Simulation summary

## face-centered cubic Cu
DFT (PBE) results
unit cell volume (4 atoms): 48.09 Å³